hexagonal KSnP (P63mc); DFT-PBEsol; lowest optical phonon frequency at Γ (imaginary shown as negative) 40.99 cm-1; average linear CTE at 300 K 15.88 ppm/K; linear thermal expansion coefficient perpendicular to the c axis at 300 K 10.49 ppm/K; linear expansion coefficient α∥c at 300 K 26.66 ppm/K; Gruneisen gamma at 300 K 1.079; heat capacity Cp at 300 K 71.70 J/(mol K)
Cu3Au-type ZnPt3; PET-OMAD-S (machine-learned potential); lowest optical phonon frequency at Γ (imaginary shown as negative) 110.8 cm-1; average linear CTE at 300 K 9.935 ppm/K; Gruneisen gamma at 300 K 2.309; heat capacity Cp at 300 K 98.52 J/(mol K); S at 298.15 K 158.28 J/(mol K)
hexagonal AuInO2 (P63/mmc); PET-OMAD-S (machine-learned potential); lowest optical phonon frequency at Γ (imaginary shown as negative) 40.95 cm-1; average linear CTE at 300 K 5.548 ppm/K; linear thermal expansion coefficient perpendicular to the c axis at 300 K 6.614 ppm/K; linear expansion coefficient α∥c at 300 K 3.415 ppm/K; Gruneisen gamma at 300 K 0.890; heat capacity Cp at 300 K 82.28 J/(mol K)
Heusler HfNi2Al (Fm-3m); DFT-PBEsol; lowest optical phonon frequency at Γ (imaginary shown as negative) 116.3 cm-1; average linear CTE at 300 K 10.48 ppm/K; Gruneisen gamma at 300 K 1.890; heat capacity Cp at 300 K 96.88 J/(mol K); S at 298.15 K 133.36 J/(mol K)